Calculated properties

Formula; Symmetry; System; Method; Remark; Result
Ni3MoTe4; #215; -; r²SCAN; -; "plasma frequency ωp 1.89 eV; rms Fermi velocity ⟨v_F²⟩^(1/2) 2.22 ×10⁵ m/s; resistivity–mean free path product (ρλ) 34.0 ×10⁻¹⁶ Ω m²; current spin polarization -21 %"
Hf2V2GeSi; #99; -; r²SCAN; -; "plasma frequency ωp 3.76 eV; rms Fermi velocity ⟨v_F²⟩^(1/2) 4.90 ×10⁵ m/s; resistivity–mean free path product (ρλ) 17.4 ×10⁻¹⁶ Ω m²; lowest plasma frequency ωp 2.78 eV; ħω_p (max) 4.17 eV; best-axis ρλ 14.4 ×10⁻¹⁶ Ω m²"
TaW4Mo; #11; -; r²SCAN; -; DOS at EF with SOC 0.36 per eV per atom
F-43m CuCl(110) on F-43m BeSe(110); -; -; HSE06; this method missed its lab check; "valence-band offset (CuCl minus BeSe) -0.02 eV; conduction-band offset (CuCl minus BeSe) -0.99 eV"
Fm-3m K2O (111)/Pnma SnS (100) stack; -; -; r2SCAN+rVV10 with HSE06 band edges; -; "valence-band offset (K2O minus SnS) 0.58 eV; conduction-band offset (K2O minus SnS) 2.57 eV"
RhAs2O6; C2/m; -; r²SCAN; -; "number of electrons in occupied 2p states per O atom 4.8; DOS-weighted average of E − E_VBM over occupied O 2p states -5.25 eV"
In2NbBr4Cl2; #12; -; r2SCAN+rVV10; -; "convex hull distance ΔE_hull 60 meV atom⁻¹; atomisation energy per atom 3.37 eV/atom; crystal density 4.52 g/cm3"
ML PbI2/Au (111); -; -; r2SCAN+rVV10; -; "unrelaxed work of separation W_sep 0.395 J m-2; height of the monolayer above the substrate surface 3.08 Å; contact work function 5.19 eV; sheet-induced vacuum level shift -0.789 eV"
Hf2Pt2S3Se5; #156; -1% [1-100] uniaxial strain; PET-MAD-S 1.6+D3(BJ) (machine-learned potential); -; volume 22.0 Å^3/atom
Ba3Ca4Sn4; Immm; -; r²SCAN; -; "number of electrons in occupied 5p states per Ba atom 6.0; DOS-weighted average of E − E_VBM over occupied Ba 5p states -13.99 eV; number of electrons in occupied 5s states per Sn atom 1.7; DOS-weighted average of E − E_VBM over occupied Sn 5s states -6.60 eV; number of electrons in occupied 5p states per Sn atom 4.3; DOS-weighted average of E − E_VBM over occupied Sn 5p states -1.16 eV"
Na2PtS2; Cmc21; -; r²SCAN; -; "Ps 7.9 μC/cm²; switching energy barrier ΔE (upper limit) 5.2 meV atom⁻¹; polar double-well depth (upper bound) 5.2 meV atom⁻¹; intrinsic coercive field Ec (upper bound) 8.3 MV/cm; excess energy of the non-polar reference phase over the polar crystal 5.2 meV atom⁻¹"
Sc2GeO5; #15; +2% [010] uniaxial strain; GGA-PBEsol; -; static relative permittivity 12.2